Crystal; Space group; System; Functional; Result
orthorhombic perovskite NbSrO3; -; -; DFT (r2SCAN); centre of the filled O p states -6.12 eV
trigonal BeSr2F6; P-3m1; -; hybrid DFT (HSE06); "calculated least direct gap 10.31 eV; density 4.80 g/cm³; energy above competing phases 195 meV/atom"
collapsed tetragonal CaFe2As2; I4/mmm; -; DFT-PBEsol; volume 15.8 Å³/atom
hexagonal Pt3Zr5; P63/mcm; -; DFT (r2SCAN); "density 10.86 g/cm³; energy above competing phases 16 meV/atom; cohesive energy 6.59 eV/atom; states at Fermi level 0.97 per eV per atom"
cubic NaClO4; F-43m; -; PBE0; net magnetic moment 0.00 μB/atom
monoclinic B9O; C2/m; -; DFT (r2SCAN); formation energy -0.51 eV/atom
Fe4RuRh3; Cmmm; -; DFT (r2SCAN); "density 9.78 g/cm³; energy above competing phases 16 meV/atom; cohesive energy 5.34 eV/atom; states at Fermi level 0.39 per eV per atom"
orthorhombic Hg3CsCl5; Cmcm; -; r²SCAN+rVV10; formation energy -1.12 eV/atom
rhombohedral Ac2MnNiO6; R-3; transition: Curie; r²SCAN+U fit to orders, Monte Carlo; Curie temperature by the fit to orders 331 K
rhombohedral Sr5I2O12; R-3; spin-unpolarized; DFT-PBE; "density 5.13 g/cm³; cohesive energy 4.35 eV/atom"
orthorhombic BeICl; Ima2; -; r²SCAN+rVV10; volume 29.3 Å³/atom
cubic GaRh2Pa; Fm-3m; -; DFT (r2SCAN); "density 11.95 g/cm³; cohesive energy 5.71 eV/atom; states at Fermi level 1.09 per eV per atom"
tetragonal ZrScP2; P4/mmm; -; DFT (r2SCAN); formation energy -1.63 eV/atom
Ac2CrH6; Fm-3m; -; DFT (r2SCAN); "density 7.48 g/cm³; cohesive energy 3.17 eV/atom; states at Fermi level 0.097 per eV per atom"
cubic BiAuLi2; F-43m; -; DFT (r2SCAN); "density 9.10 g/cm³; cohesive energy 2.68 eV/atom; states at Fermi level 0.099 per eV per atom"
rhombohedral Zr3Te3SeS; R-3m; -; DFT (r2SCAN); "density 5.86 g/cm³; energy above competing phases 34 meV/atom; cohesive energy 5.00 eV/atom; states at Fermi level 0.25 per eV per atom"